{"compound": "Ga2S2Te", "space_group": "I41md", "method": "revTPSS", "volume of the unit cell (Z = 4) [Å³]": 513.8}